Formula  System  Method  Cation-site CO adsorption energy [eV]  Cation-site H2O adsorption energy [eV]  Adsorption energy difference (CO minus H2O) at a metal or metalloid cation site [eV]
rock-salt MnO(1 0 0) surface  on: cation  r2SCAN+U  -0.26  -0.54  0.28